DFT results

Sr$_2$ZnSi (#11) / DFT (r2SCAN) / minimum Zn–Si interatomic distance: 2.61 Å / minimum Sr–Si interatomic distance: 3.26 Å / minimum Sr–Zn interatomic distance: 3.26 Å
ScCo$_2$Al$_{10}$ (#63) / DFT (r2SCAN) / minimum Co–Al interatomic distance: 2.47 Å / distance between nearest aluminum atoms: 2.57 Å / minimum Sc–Al interatomic distance: 3.02 Å
C$_7$H$_9$Cl$_4$Hg$_2$NO (#2) / r2SCAN+rVV10 / minimum H–O interatomic distance: 0.97 Å / minimum H–C interatomic distance: 1.08 Å / minimum N–C interatomic distance: 1.34 Å / minimum N–Hg interatomic distance: 2.15 Å / minimum H–Cl interatomic distance: 2.24 Å / minimum Hg–Cl interatomic distance: 2.34 Å
Na$_6$InF$_{12}$ (#148) / DFT (r2SCAN) / distance between nearest fluorine atoms: 1.99 Å / minimum In–F interatomic distance: 2.07 Å / minimum Na–F interatomic distance: 2.23 Å
TiNb$_8$ (#139) / DFT (r2SCAN) / distance between nearest niobium atoms: 2.84 Å / minimum Ti–Nb interatomic distance: 2.86 Å
Ta2TeO8 (C2/m) / DFT (r2SCAN) / minimum Ta–O interatomic distance: 1.85 Å / minimum Te–O interatomic distance: 1.89 Å
Tl$_2$Mn$_2$InS$_6$ (#12) / DFT (r2SCAN) / minimum Mn–S interatomic distance: 2.41 Å / minimum In–S interatomic distance: 2.62 Å / minimum Tl–S interatomic distance: 3.13 Å
BaZrAs$_2$ (#166) / r2SCAN+rVV10 / minimum Zr–As interatomic distance: 2.78 Å / minimum Ba–As interatomic distance: 3.23 Å
Ti$_4$ZnGeC$_2$ (#187) / DFT (r2SCAN) / minimum Ti–C interatomic distance: 2.10 Å / minimum Ti–Ge interatomic distance: 2.74 Å / minimum Ti–Zn interatomic distance: 2.85 Å
SrEu2SbBr3 (P4/mmm) / r2SCAN+rVV10 / minimum Eu–Br interatomic distance: 3.15 Å / minimum Eu–Sb interatomic distance: 3.15 Å / minimum Sr–Br interatomic distance: 3.15 Å
Cu$_3$Ge (#44) / DFT (r2SCAN) / distance between nearest copper atoms: 2.54 Å / minimum Cu–Ge interatomic distance: 2.54 Å
NaAgCrBr$_6$ (#149) / r2SCAN+U+rVV10 / minimum Cr–Br interatomic distance: 2.52 Å / minimum Ag–Br interatomic distance: 2.72 Å / minimum Na–Br interatomic distance: 2.93 Å
RbCaInCl$_4$ (#107) / r2SCAN+rVV10 / minimum Ca–Cl interatomic distance: 2.64 Å / minimum In–Cl interatomic distance: 2.81 Å / minimum Rb–Cl interatomic distance: 3.13 Å
C17H19ClN2S (Pc) / r2SCAN+rVV10 / minimum H–N interatomic distance: 1.03 Å / minimum C–H interatomic distance: 1.08 Å / minimum C–N interatomic distance: 1.32 Å / distance between nearest carbon atoms: 1.38 Å / minimum C–S interatomic distance: 1.74 Å / minimum H–Cl interatomic distance: 2.13 Å
Li$_2$Cr(AsO$_4$)(CO$_3$) (#11) / r2SCAN+U / minimum C–O interatomic distance: 1.25 Å / minimum As–O interatomic distance: 1.67 Å / minimum Cr–O interatomic distance: 1.95 Å / minimum Li–O interatomic distance: 2.00 Å
KCdSbCl$_6$ (#149) / r2SCAN+rVV10 / minimum Cd–Cl interatomic distance: 2.63 Å / minimum Sb–Cl interatomic distance: 2.67 Å / minimum K–Cl interatomic distance: 3.09 Å